First-principles data

The neutral Cd self-interstitial in Cd<sub>3</sub>Se<sub>2</sub>Te (I-4m2) (30-atom cell, μ<sub>i</sub> = μ<sub>i</sub>(pure element)) was studied in r²SCAN+D4, where its defect formation energy equals 2.27 eV.
The neutral Ru vacancy in K₂RuF₂Cl₄ (No. 12) (36-atom supercell, referenced to the pure elements) was studied in r²SCAN+rVV10 (remark: doubtful: it includes the strain energy of another functional's geometry), where its defect formation energy equals 7.83 eV.
A neutral In vacancy defect (12-fold site) in CaIr<sub>2</sub>In<sub>7</sub> (I4/mmm) (30-atom cell, μ<sub>i</sub> = μ<sub>i</sub>(pure element)) was studied in PBEsol, where its defect formation energy equals 1.23 eV.
Within MACE-MPA-0 (machine-learned potential), a neutral Te vacancy defect (5-fold site) in cerium ditelluride (P4/nmm) (cerium-rich, 24 atoms/cell) is found to have a defect formation energy of 1.05 eV.